Simulation summary

r2SCAN+rVV10 run on trigonal ThLi2N2 in P-3m1 finished: total spin moment = 0.00 μB/formula unit
r2SCAN+rVV10 run on CuTi2SbO6 in Pbca finished: magnetic moment = 0.00 μB/formula unit